First-principles data

According to r2SCAN, LiPbF₃ in P6₃ has a total magnetic moment per formula unit of 0.00 μB.